| Crystal | Space group | Case | Functional | Remark | Result |
|---|---|---|---|---|---|
| cesium molybdenum fluoride Cs2MoF5 | P4/mmm | neutral Cs self-interstitial, periodic cell with 32 atoms | Hartree-Fock | - | theoretical E_gap (HOMO-LUMO) 0.000 eV |
| In6NP3As2 | Pm | neutral In on the P site (site 1 of 3), periodic cell with 24 atoms | LDA | - | theoretical E_gap (HOMO-LUMO) 0.000 eV |
| Ca4O3F2 | C2/m | substitutional Cl on the O site (6-fold site), site fraction 1/9 | HSE06 | - | theoretical E_gap (HOMO-LUMO) 0.580 eV; maximum site-projected spin moment 0.041 Bohr magnetons |
| ScCo | Pm-3m | Hf substituting for Sc, 1 in 16 | AM05 | doubtful: the moment doesn't fit the electron count, so bands are partly filled on this k-mesh | theoretical E_gap (HOMO-LUMO) 0.000 eV |
| cadmium mercury zinc selenide Cd4HgZn3Se8 | P3m1 | substitutional As on the Se site (site 4 of 8), site fraction 1/24 | PBEsol | - | theoretical E_gap (HOMO-LUMO) 0.000 eV |
| stannite CZGeSe | - | substitutional Au on the Ge site, site fraction 1/4 | r2SCAN | doubtful: a missing or small moment may come from starting with too little spin, or none | theoretical E_gap (HOMO-LUMO) 0.000 eV |
| Ge7C | Imm2 | - | TASK | - | theoretical E_gap (HOMO-LUMO) 0.000 eV |
| EuF3 (europic fluoride) | Pnma | - | HSE06 | - | theoretical E_gap (HOMO-LUMO) 4.998 eV; maximum site-projected spin moment 5.948 Bohr magnetons |